DFT results

We ran r2SCAN meta-GGA on W$_{3}$PoTe$_{12}$O$_{48}$ [P$\bar{1}$, triclinic] (temperature: 300, carriers: electrons, doping: 19) and found that its ratio of the maximum n-type power factor along the best axis to the worst-axis power factor at the same carrier concentration (AMSET, 300 K) is 1.2, its peak dimensionless figure of merit for electron carriers at 300 K with an assumed phonon thermal conductivity κ$_{ph}$ is 0.06, its CBM deformation potential E$_{def}$ is 5.6 eV, its high-frequency dielectric constant used as input to AMSET is 5.1 and its ε$_{static}$ as supplied to AMSET is 20.1.